Calculated properties

La on Hf's site next to Mg on Hf's site in monoclinic HfO2 (space group P21/c) was studied in HSE06 (remark: the host may rearrange around La_Hf–Mg_Hf(+2)), where its metastable (+/2+) level relative to the valence band maximum equals 0.45 eV and its metastable (+/2+) level's depth below the conduction band minimum equals 5.24 eV. The lithium-sulfur pair (Li_i–S_O) in β-gallium(III) oxide was studied in r²SCAN (remark: S_O–Li_i(+5) may not be converged), where its metastable (4+/5+) level relative to the valence band maximum equals 0.32 eV. The scandium-lanthanum pair (Sc_Hf–La_Hf) in ordered Hf0.5Zr0.5O2 (space group #7) (an ordered alloy) was studied in HSE06, where its metastable (2-/-) level relative to the valence band maximum equals 1.07 eV and its metastable (2-/-) level's depth below the conduction band minimum equals 4.51 eV. Within r²SCAN, the fluorine-fluorine pair (F_i–F_i) in baddeleyite (zirconium dioxide) is found to have a metastable (2-/-) level relative to the valence band maximum of 0.85 eV. The magnesium-carbon pair (Mg_Si–C_Si) in β-silicon nitride (space group #176) was studied in r²SCAN (remark: some electrons of C_Si–Mg_Si(-4) may be the host's own; C_Si–Mg_Si(-4) may not be converged), where its metastable (4-/3-) level relative to the valence band maximum equals 4.37 eV. Within r²SCAN, the germanium-fluorine pair (Ge_Al–F_O) in alpha-aluminum oxide (space group #167) (remark: some electrons of F_O–Ge_Al(-3) may be the host's own) is found to have a metastable (3-/2-) level relative to the valence band maximum of 6.50 eV.